Simulation summary

When RhAgO₃ in R3̄, No. 148 is calculated with r²SCAN, the average QTAIM charge of Ag is 0.91 e, the average QTAIM charge of Rh is 1.70 e and the average QTAIM charge of O is -0.87 e. When C₆H₆N₄S₄ in C2/c, No. 15 is calculated with r²SCAN+rVV10, the average QTAIM charge of C is 0.27 e, the average QTAIM charge of H is 0.07 e, the average QTAIM charge of N is -0.76 e and the average QTAIM charge of S is 0.25 e. We ran r²SCAN on PdNaKH₄ in I4̄m2, No. 119 and found that its average QTAIM charge of K is 0.80 e, its average QTAIM charge of Na is 0.87 e, its average QTAIM charge of Pd is -0.11 e and its average QTAIM charge of H is -0.39 e. When ZrPtGe in Pnma is calculated with r²SCAN, the average QTAIM charge of Zr is 1.64 e, the average QTAIM charge of Pt is -1.20 e and the average QTAIM charge of Ge is -0.44 e.